Calculated properties

Compound  Symmetry  Functional  Result
BaPtBi  P-6m2, no. 187  r²SCAN+rVV10  unit cell volume (Z = 1) 92.16 Å³
Al4Ge  I4/m, no. 87  DFT (LDA)  unit cell volume 163.3 Å³; number of formula units Z 2; volume per atom 16.33 Å³